[HSE06 hybrid DFT] KNa2UBr6 in R3: largest sphere-integrated U moment magnitude = 2.79 μB
[r²SCAN+rVV10] C₂La₄S in R3̄m: out-of-plane distance between a layer's outermost nuclei = 9.54 Å, strain ε of the layer when freed from the bulk = 0.2 %, basal spacing of the crystal = 13.79 Å, min. interlayer contact length = 4.73 Å
[DD-r²SCANH] Cs₂F₆PbZn in Fm3̄m: calculated direct gap Eg,dir = 8.516 eV
[r2SCAN meta-GGA] CrIrNV₂ in P4/mmm: ρλ along the worst axis = 20.3 ×10⁻¹⁶ Ω m², transport spin polarization Pt = 5 %